* zinc gallium chromium sulfide (ZnGaCr₄S₈) (F4̄3m, no. 216): r²SCAN local magnetic moment on Cr 2.83 μ_B
* HgVSeS (R3m): r2SCAN+rVV10 local magnetic moment on V 0.86 μ_B, local magnetic moment on Se -0.09 μ_B, local magnetic moment on S -0.04 μ_B
* intermetallic NiPt₅Al₂ (Pbam, no. 55): r²SCAN local magnetic moment on Ni 0.88 μ_B
* bismuth iron iridium oxide (BiFeIrO₆) (P3̄1c, no. 163): r2SCAN+U local magnetic moment on Ir 0.44 μ_B
* KV(CO3)(PO4) (P21): r2SCAN+U local magnetic moment on V 0.81 μ_B
* plutonium vanadium oxide (Pu₆VO₁₂) (R3̄, no. 148): r²SCAN local magnetic moment on V 1.55 μ_B
* calcium lead osmium oxide (Ca₂PbOsO₆) (R3, no. 146): r²SCAN local magnetic moment on Os 0.91 μ_B
* CaCoZnP (P4/nmm): r²SCAN local magnetic moment on Co 0.51 μ_B
* cesium lithium protactinium chloride (CsLiPaCl₆) (P3̄1c, no. 163): r2SCAN+rVV10 local magnetic moment on Pa 0.93 μ_B
* chromium vanadium selenide (Cr₂V₄Se₉) (C2/c, no. 15): r²SCAN local magnetic moment on Cr 3.01 μ_B
* cesium rubidium chromium oxide (CsRb₂CrO₄) (I4̄2m, no. 121): r2SCAN+U local magnetic moment on Cr 0.78 μ_B
* Sr₂FeO₃S (P4/nmm, no. 129): r²SCAN local magnetic moment on Fe 3.25 μ_B, local magnetic moment on S -0.05 μ_B